We ran r2SCAN+rVV10 on amorphous Ta59Hf29Al12 oxide (remark: a learned potential made the glass) and found that its material density is 7.762 g/cc, its modulus of elasticity in tension is 110.913 GPa, its average coordination number of the cations is 5.753, its mean bond length is 2.001 angstrom and its energy of formation is -3.219 eV/atom. When (BF3)(PF3) (P21/m) is calculated with r2SCAN+rVV10, the D_calc is 2.24 g/cc, the E_compound − E_competing phases is 30 meV/atom and the cohesive energy (E_coh) is 4.65 eV/atom.